{"formula": "F₂O₃SeZn₂", "sg": "#62", "xc": "DFT-r2SCAN", "vibrational entropy (50 K) [J/(mol K)]": 12.0, "vibrational entropy (100 K) [J/(mol K)]": 47.2, "vibrational entropy (200 K) [J/(mol K)]": 121.6, "vibrational entropy (298 K) [J/(mol K)]": 180.8, "vibrational entropy (600 K) [J/(mol K)]": 304.0, "vibrational entropy (1000 K) [J/(mol K)]": 402.4}
{"formula": "Au3Sn2Sb", "sg": "C2/c", "xc": "DFT-r2SCAN", "energy above hull [meV/atom]": 50, "cohesive energy [eV/atom]": 3.27, "states at Fermi level [per eV per atom]": 0.39, "unenhanced Sommerfeld coefficient [mJ/(mol K²)]": 5.46, "density [g/cm³]": 10.4, "formation energy with spin-orbit coupling [eV/atom]": -0.060}
{"formula": "intermetallic Sc₃CoAl₅", "sg": "#38", "xc": "DFT-r2SCAN", "energy above hull [meV/atom]": 51, "cohesive energy [eV/atom]": 4.35, "states at Fermi level [per eV per atom]": 0.46, "unenhanced Sommerfeld coefficient [mJ/(mol K²)]": 9.72, "density [g/cm³]": 3.45}
{"formula": "barium zirconium titanium oxide Ba₂ZrTiO₆", "sg": "#225", "xc": "DFT-r2SCAN", "isochoric heat capacity (50 K) [J/(mol K)]": 38, "isochoric heat capacity (100 K) [J/(mol K)]": 98, "isochoric heat capacity (200 K) [J/(mol K)]": 173, "isochoric heat capacity (298 K) [J/(mol K)]": 206, "isochoric heat capacity (600 K) [J/(mol K)]": 236, "isochoric heat capacity (1000 K) [J/(mol K)]": 245}
{"formula": "Li12Mg3Si4", "sg": "I-43d", "xc": "DFT-r2SCAN", "energy above hull [meV/atom]": 18, "cohesive energy [eV/atom]": 2.49, "states at Fermi level [per eV per atom]": 0.08, "unenhanced Sommerfeld coefficient [mJ/(mol K²)]": 3.8, "density [g/cm³]": 1.47}
{"formula": "CCr₄P₃", "sg": "#5", "case": "12 GPa", "xc": "PBEsol+DMFT", "electronic heat capacity coefficient γ [mJ/(mol K²)]": 14.832}
{"formula": "V3Se2Te4", "sg": "P3m1", "case": "on the lattice of Mo3Se2Te4", "xc": "PBEsol+DMFT", "electronic heat capacity coefficient γ [mJ/(mol K²)]": 56.340}
{"formula": "B₂InO₆Sc", "sg": "#148", "xc": "DFT-r2SCAN", "isochoric heat capacity (50 K) [J/(mol K)]": 15, "isochoric heat capacity (100 K) [J/(mol K)]": 55, "isochoric heat capacity (200 K) [J/(mol K)]": 119, "isochoric heat capacity (298 K) [J/(mol K)]": 157, "isochoric heat capacity (600 K) [J/(mol K)]": 211, "isochoric heat capacity (1000 K) [J/(mol K)]": 233}